DFT results

Q: What does an estimate of the branch point (r2SCAN) give for As4Ca5P4 (C2/m)?
A: The charge neutrality level above the VBM is 0.64 eV.